DFT results

Task: estimate the DFT (r2SCAN) result for CeSmN2 [R-3m].
Answer: shortest Ce–N bond length 2.51 Å and shortest Sm–N bond length 2.55 Å